Calculated properties

## CNb4P3 (P63/mmc), spin-orbit: if heavy
linear response in r2SCAN results
electron-phonon coupling strength from r²SCAN with any correction for spin-orbit interaction: 0.26